Computed values

Q: What does HSEsol+SOC give for the (11-20) surface of Sc2PBi (P63/mmc) (3.8 Å film) (remark: doubtful: this k-mesh is coarse for a metal)?
A: The surface electron affinity is 4.51 eV.

Q: What does DFT-r2SCAN give for W-Mo-Si amorphous alloy (31 at.% Mo and 19 at.% Si, balance W) (remark: a learned potential made the glass)?
A: The density is 13.575 g/cm³, the mean coordination is 12.645, the mean bond length is 2.834 Å and the formation energy is 0.172 eV/atom.

Q: What does DFT-r2SCAN give for CuAsOSe (#4)?
A: The computed least direct gap is 0.96 eV.

Q: What does rMS-RPBEl give for SrNiRuGe2 (#119) ((001) biaxial strain, ε = -1.5%)?
A: The density of states within about 0.2 eV of the Fermi level is 0.312 states/eV per atom, the energy relative to the unstrained cell is 4.665 meV/atom and the mean in-plane stress, positive in tension is -2.722 GPa.